Simulation summary

The (112) surface of Ba3SiO5 (space group I4/mcm) (ending in half a plane of Ba over O, from the bulk band edges) was studied in DFT-r2SCAN, where its VBM depth below vacuum equals 2.45 eV. A (110)-oriented surface of In₂Ag₂TeSe₃ (space group C2) (outermost layer Ag, subsurface Se, from the bulk band edges) was studied in DFT-HSE06, where its VBM depth below vacuum equals 5.86 eV. Within DFT-HSE06, the (101) surface of Ag2ScGaSe4 (space group I-4) (ending in Se over Ga, from the bulk band edges) is found to have a VBM depth below vacuum of 6.62 eV. Within DFT-r2SCAN, a (010)-oriented surface of Al₂Ga₃P₃S₃ (space group Pmm2) (outermost layer GaP, subsurface GaP and GaP, from the bulk band edges) is found to have a VBM depth below vacuum of 5.54 eV. A (100)-oriented surface of MoCu₂O₅ (space group C2/m) (outermost layer 2 O, subsurface Cu, from the bulk band edges) was studied in DFT-r2SCAN, where its VBM depth below vacuum equals 6.19 eV. The (001) surface of LiInSi2O6 (space group C2/c) (5.1 Å film) was studied in HSE12, where its VBM depth below vacuum equals 7.36 eV. A (0001)-oriented surface of ZrCu₃Cs₂F₁₂ (space group R-3m) (outermost layer 3 F, subsurface 3 Cu, from the bulk band edges) was studied in DFT-r2SCAN, where its VBM depth below vacuum equals 6.37 eV. Within DFT-HSE06, the (011) surface of C4H12N2O10P2V2 (space group P21/c) (ending in O over H, from the bulk band edges) is found to have a VBM depth below vacuum of 6.81 eV. Within DFT-HSE06, a (10-2)-oriented surface of AuCuSeS₃ (space group P2₁/m) (outermost layer half a plane of Se₂S₄, subsurface S, from the bulk band edges) is found to have a VBM depth below vacuum of 6.13 eV. Within DFT-r2SCAN, a (100)-oriented surface of AgLi₂F₅ (space group C2/c) is found to have a VBM depth below vacuum of 7.81 eV. Within DFT-HSE06, the (11-22) surface of BaPdWO6 (space group P312) (ending in half a plane of O over O, half a plane of O and BaPdW, from the bulk band edges) is found to have a VBM depth below vacuum of 7.62 eV. A (10-1)-oriented surface of double perovskite WMnCa₂O₆ (outermost layer O, subsurface O, O and Ca, from the bulk band edges) was studied in DFT-HSE06, where its VBM depth below vacuum equals 6.10 eV. A (100)-oriented surface of CuAgCs₂Br₆ (space group I4/mmm) (d_slab = 11.1 Å) was studied in DFT-PBEsol, where its VBM depth below vacuum equals 6.10 eV. Within DFT-HSE06, a (11-20)-oriented surface of LuFrSe₂ (space group R-3m) (d_slab = 4.1 Å) is found to have a VBM depth below vacuum of 5.36 eV. A (001)-oriented surface of BeLiAs (space group P4/nmm) was studied in DFT-r2SCAN, where its VBM depth below vacuum equals 3.27 eV. Within DFT-r2SCAN, a (001)-oriented surface of scheelite-type hafnium(IV) silicate (space group I4₁/a) (outermost layer 2 O, subsurface HfSi, from the bulk band edges) is found to have a VBM depth below vacuum of 8.05 eV. Within rVV10, a freestanding sheet of USb₂O₆ (space group C2/m) (1L nanosheet) is found to have a VBM depth below vacuum of 6.43 eV. A (110)-oriented surface of cubic lutetium(III) oxide (outermost layer Lu₄O₆, subsurface O, from the bulk band edges) was studied in DFT-HSE06, where its VBM depth below vacuum equals 5.90 eV. Within DFT-HSE06, a (111)-oriented surface of bismuth platinate (space group Fd-3m) (outermost layer 3 O, subsurface BiPt₃, from the bulk band edges) is found to have a VBM depth below vacuum of 5.18 eV. Within r2SCAN+rVV10, a (001)-oriented surface of Zn₂CdMgTe₄ (space group I-42m) (outermost layer half a plane of Zn, subsurface 2 Te, from the bulk band edges) is found to have a VBM depth below vacuum of 5.47 eV. Within DFT-HSE06, a (010)-oriented surface of IrCeSr₂O₆ (space group P2₁/c) (d_slab = 8.8 Å) is found to have a VBM depth below vacuum of 4.53 eV. Within DFT-HSE06, the (100) surface of Mg3CdTe4 (space group P-43m) (ending in Cd (out of MgCd) over 2 Te, from the bulk band edges) is found to have a VBM depth below vacuum of 6.05 eV. A (001)-oriented surface of Bi₂Te₂O₇ (space group C2/m) (outermost layer half a plane of O, subsurface Te, from the bulk band edges) was studied in DFT-HSE06, where its VBM depth below vacuum equals 5.77 eV. A (011)-oriented surface of silver metagermanate (space group P2₁2₁2₁) (outermost layer half a plane of Ag, subsurface Ag, from the bulk band edges) was studied in DFT-r2SCAN, where its VBM depth below vacuum equals 5.60 eV. A (100)-oriented surface of MoCa₂O₅ (space group C2) (d_slab = 4.3 Å) was studied in HSEsol, where its VBM depth below vacuum equals 5.72 eV. Within SOGGA, a (11-20)-oriented surface of Pb₂SeTe (space group R3m) (d_slab = 6.5 Å) is found to have a VBM depth below vacuum of 4.43 eV. The (01-18) surface of rhombohedral Sb2Te3 (space group R-3m) (ending in Te over Sb, from the bulk band edges) was studied in r2SCAN+rVV10, where its VBM depth below vacuum equals 4.58 eV. Within DFT-HSE06, the (010) surface of Rb2LiVCl6 (space group C2/m) (ending in 2 Cl over Rb2LiVCl2, from the bulk band edges) is found to have a VBM depth below vacuum of 7.56 eV. Within r2SCAN+rVV10, a (102)-oriented surface of tellurium(IV) fluoride (space group P2₁2₁2₁) (outermost layer half a plane of F, subsurface F (out of Te₂F₃), Te (out of Te₂F₃), F, half a plane of F and F, from the bulk band edges) is found to have a VBM depth below vacuum of 8.83 eV. A (010)-oriented surface of Au₂Rb₄O (space group C2/m) (d_slab = 6.5 Å) was studied in HISS+SOC, where its VBM depth below vacuum equals 3.54 eV. Within DFT-HSE06, a (10-1)-oriented surface of Sr₂VO₉P₂ (space group Cc) (outermost layer 2 O, subsurface O, from the bulk band edges) is found to have a VBM depth below vacuum of 7.03 eV. A (001)-oriented surface of gamma-tellurium(IV) oxide (outermost layer O, subsurface Te, from the bulk band edges) was studied in DFT-r2SCAN, where its VBM depth below vacuum equals 5.70 eV.